We ran r2SCAN, from the optical spectrum on CaW2B6 (Immm) and found that its plasma energy of the free electrons is 4.62 eV.

We ran PBE, from the optical spectrum on Sr2Mg3Ag (R-3m) (wavelength: 300, thickness: 10) and found that its plasma energy of the free electrons is 4.11 eV.

When KCu4S3 (P4/mmm) is calculated with r2SCAN, from the optical spectrum, the plasma energy of the free electrons is 2.23 eV.

We ran r2SCAN+rVV10, from the optical spectrum on SrIn2C4 (P6/mmm) and found that its plasma energy of the free electrons is 3.52 eV.

We ran PBEsol, from the optical spectrum on Ca2InN (Cmcm) (wavelength: 633, thickness: 10) and found that its plasma energy of the free electrons is 2.88 eV.

We ran r2SCAN, from the optical spectrum on Heusler YPd2Sn and found that its plasma energy of the free electrons is 4.56 eV.

We ran r2SCAN, from the optical spectrum on SrPt (Cmcm) and found that its plasma energy of the free electrons is 1.69 eV.

We ran r2SCAN, from the optical spectrum on Hf2S3 (C2/m) and found that its plasma energy of the free electrons is 4.28 eV.

We ran r2SCAN, from the optical spectrum on Y3Be2Si4 (P-62m) and found that its plasma energy of the free electrons is 3.75 eV.

When BaNiSb3 (Pm-3m) is calculated with r2SCAN+rVV10, from the optical spectrum, the plasma energy of the free electrons is 5.43 eV.

When LiTi5N6 (C2/m) is calculated with r2SCAN, from the optical spectrum, the plasma energy of the free electrons is 4.97 eV.

When Y2SbI2 (P-3m1) is calculated with r2SCAN+rVV10, from the optical spectrum, the plasma energy of the free electrons is 3.04 eV.